DFT results

K5Te3 [I4/m] | r2SCAN+rVV10 | magnetization M 0.00 μB per atom
Hf2TiZrN4 [I-4m2, No. 119] | PET-MAD-S 1.6 (machine-learned potential) | V/N 11.3 Å3/atom
CaTc2P2 [I4/mmm, No. 139] | DFT (PBEsol) | minimum eigenvalue of the electron-phonon resistivity tensor ρ_e-ph at 300 K 14.49 μΩ·cm | ratio of the largest to the smallest principal resistivity 5.07 | resistivity of a square wire of width 8 nm at 300 K 23.1 μΩ·cm
Ta2Si2N5 [P-6m2] | r2SCAN+rVV10 | largest atom-resolved magnetic moment 0.11 μ_B | μ_0M_s 0.09 T | abs(P(E_F)) 75 % | magnetic energy difference ΔE = E_other − E_FM (lowest-energy other order) 26 meV per magnetic atom
Bi2Se3 (bismuth selenide), free-standing 2D crystal | DFT (PBE) | formation enthalpy -0.38 eV per atom
V2SiO5 [Fddd, No. 70] | r2SCAN+U | calculated band-gap energy 1.42 eV
rhombohedral yttrium oxychloride | hybrid DFT (HSE06) | calculated direct band gap 6.26 eV
RbK4Cl5 [Cmmm, No. 65] | r2SCAN+rVV10 | V/N 35.0 Å3/atom
Cs2Co2O5 [C2/m, No. 12] | r2SCAN+U | D_calc 5.00 g/cm3
Sr2OBr2 [Ibam, No. 72] | r2SCAN+rVV10 | conduction-band effective mass 0.37 m_e
BaAg2Sb2 [I4/mmm, No. 139] | r2SCAN, from the Fermi surface | mean free-carrier plasma frequency ω_pl 3.47 eV
Tl2HgGaTe5 [Imm2, No. 44] | r2SCAN+rVV10 | D_calc 7.34 g/cm3 | energy above the convex hull of competing phases 66 meV/atom | E_coh per atom 2.57 eV per atom | DOS at E_F 0.12 per eV per atom
TaOICl [C2/m, No. 12] | r2SCAN+rVV10 | calculated direct band gap 1.24 eV
NiSeO4 [Cmcm] | r2SCAN+U | largest altermagnetic band splitting 0.14 eV | average altermagnetic (AM) splitting of opposite-spin bands 0.022 eV | energy by which the lowest altermagnetic ordering is favored over its best non-AM competitor 1.9 meV per magnetic atom
PtZnSi [F-43m, No. 216], compare: structure | PBEsol against the same structure | PBEsol energy relative to the lower-energy structure in its trial report 67 meV/atom
Ca2LaPt [Pnma, No. 62] | DFT (PBE) | V/N 31.7 Å3/atom